* Ti2V2Au (I4/mmm, tetragonal): LAK conventional cell volume 159.8 Å³, number of atoms in the cell 10
* SiSn (Pm-3m, cubic): PET-OMat-S (machine-learned potential) conventional cell volume 43.05 Å³, number of formula units Z 1
* ZrPdAuPb (F-43m, cubic): HSEsol conventional cell volume (Z = 4) 305.0 Å³
* SnGe (I-4m2): r2SCAN conventional cell volume 92.41 Å³, number of formula units Z 2